First-principles data

Crystal; Symmetry; Functional; Reflectance (450 nm) [%]; Reflectance (550 nm) [%]; Reflectance (633 nm) [%]; Reflectance (650 nm) [%]
CrIrMn2; P4/mmm, #123; r2SCAN; 50; 52; 51; 51